Calculated properties

| formula | space group | functional | undoped Seebeck coefficient (best conducting, 900 K) [μV/K] | undoped Seebeck coefficient (second, 900 K) [μV/K] | undoped Seebeck coefficient (third, 900 K) [μV/K] |
|---|---|---|---|---|---|
| Ba3Si2As4 | C2/c | HSE06 + spin-orbit coupling | -678 | -574 | -67 |